Simulation summary

When ZnHfN$_{2}$ (P3m1, no. 156) is calculated with r²SCAN, the density is 9.37 g/cm³, the formation energy ΔE$_{cp}$ relative to the most competing phases is -69 meV/atom and the cohesive energy of the solid is 5.53 eV per atom.
We ran r²SCAN on Cs2TlScF6 (Fm-3m) and found that its net magnetic moment μ is 0.00 μB per atom.